Computed values

formula & space group & system & theory & VBM depth below vacuum [eV] \\
\hline
NiSrC2 & Amm2 & (100) surface plane, outermost layer a half-occupied layer of Sr, subsurface NiC2, from the bulk band edges & HSE06 & 2.00 \\